Simulation summary

r2SCAN run on Tl3BeF5 (I4/mcm) finished: effective mass of electrons in the (001) plane = 0.60 m₀, electron m* (∥ c) = 0.48 m₀